formula; symmetry; theory; result
CsAgYBr6; C2, monoclinic; r2SCAN+rVV10; "unit cell volume 695.9 Å³; number of formula units Z 2"
La3BiO3Se3; R-3m, rhombohedral; r2SCAN+rVV10; cell volume (hexagonal axes, Z = 6) 1364 Å³
Pb6SeS2Te3; P31m; PBE+rVV10L; "unit cell volume 466.8 Å³; number of formula units Z 1"
B1 CsF; -; PET-MAD-S 1.6 (machine-learned potential); "cell volume 217.9 Å³; number of atoms in the cell 8"
Li2Sc3Zr5N9; P2/m; r2SCAN; "unit-cell volume (38 atoms) 429.8 Å³; volume per atom 11.31 Å³"
BaCrS2; P4/nmm, tetragonal; r2SCANh; "cell volume V 196.7 Å³; number of formula units Z 2"
Mg3ZnSTe3; R3m, rhombohedral; PBEsol; "unit-cell volume (hexagonal axes) 697.1 Å³; number of formula units Z 3"
HfNiP; P-6m2, hexagonal; LDA; cell volume (3 atoms) 40.89 Å³